rhombohedral Ti₈C₅O₃ [R3̄m] by r2SCAN => worst-axis ρ0λ 19.3 ×10⁻¹⁶ Ω m²